Calculated properties

crystal, space group, method, remark, M_tot [μB per formula unit]
NiAs-type CrSb, "P63/mmc, hexagonal", DFT (LDA), doubtful: a reported test of magnetic order or of stability may not show what is said of it; other calculations of this phase find no net moment, 2.77
LiNi2O4, Fd-3m, DFT (r2SCAN), the magnetic order is undecided, 0.00
NbMn4Zn, "F-43m, cubic", DFT (r2SCAN), -, 0.00
ZrBeSi, "I41md, tetragonal", DFT (r2SCAN), -, 0.00
Y5BSe4, I4/m, DFT (r2SCAN), -, 0.00
HfW3Fe8, "P3m1, trigonal", DFT (r2SCAN), -, 19.7
Co2AlSi, "Immm, orthorhombic", AM05, another spin order may be lower, 1.06
LuZr2Te6, "P-31m, trigonal", DFT (PBE), -, 0.00
CaMgPt2P2, "P-3m1, trigonal", DFT (r2SCAN), -, 0.00
Li2FeCo3O8, R3m, DFT (PBEsol), another spin order may be lower, 3.00
Sb4S3, "R-3m, rhombohedral", r²SCAN+D4, -, 0.00
CaCuF4, "Pnc2, orthorhombic", DFT (r2SCAN), -, 1.00
MgIr2B2, "Fddd, orthorhombic", DFT (r2SCAN), -, 0.00
Fe9Ni8Te4, P4/m, DFT (r2SCAN), -, 31.18
FeCo2, "P-3m1, trigonal", DFT (r2SCAN), -, 6.65
Mn4RhAu3Sb4, "P-43m, cubic", LAK, another spin order may be lower, 18.22